Sn2TeSe2 (No. 71) by r2SCAN+rVV10 → occupied Te 5p band centre relative to EF -2.26 eV, electron occupation of the 4p subshell per selenium atom 4.4, occupied Se 4p band centre relative to EF -3.14 eV
barium zinc americium sulfide BaZnAm2S5 (No. 140) by r2SCAN → occupied Am 5f band centre relative to EF -0.81 eV, electron occupation of the 3p subshell per sulfur atom 4.8, occupied S 3p band centre relative to EF -2.46 eV
calcium lanthanum arsenide CaLa3As4 (No. 221) by r2SCAN+rVV10 → occupied As 4p band centre relative to EF -1.09 eV
K3Sc2PaTe6 (C2/m) by r2SCAN+rVV10 → occupied Pa 5f band centre relative to EF -1.08 eV, electron occupation of the 5s subshell per tellurium atom 1.7, occupied Te 5s band centre relative to EF -11.78 eV, electron occupation of the 5p subshell per tellurium atom 4.8, occupied Te 5p band centre relative to EF -3.39 eV
barium aluminum antimonide Ba5Al5Sb (No. 187) by r2SCAN → occupied Sb 5p band centre relative to EF -2.17 eV
AuGaTe4 (C2/m) by r2SCAN+rVV10 → occupied Te 5s band centre relative to EF -11.42 eV, electron occupation of the 5p subshell per tellurium atom 4.1, occupied Te 5p band centre relative to EF -3.20 eV
barium yttrium telluride Ba3YTe4 (No. 65) by r2SCAN+rVV10 → occupied Te 5p band centre relative to EF -3.51 eV
Ba2GaBi4 (I4/mmm) by r2SCAN+rVV10 → occupied Bi 6s band centre relative to EF -10.51 eV, electron occupation of the 6p subshell per bismuth atom 3.6, occupied Bi 6p band centre relative to EF -2.04 eV
SrInBi intermetallic (No. 62) by r2SCAN+rVV10 → occupied Bi 6p band centre relative to EF -2.29 eV
sodium silver plutonium telluride Na2Ag2PuTe4 (No. 12) by r2SCAN+rVV10 → occupied Te 5s band centre relative to EF -10.74 eV, electron occupation of the 5p subshell per tellurium atom 4.6, occupied Te 5p band centre relative to EF -2.15 eV